When Th2RuSi3 [Imm2] is calculated with r²SCAN, the ΔH_f is -0.81 eV/atom.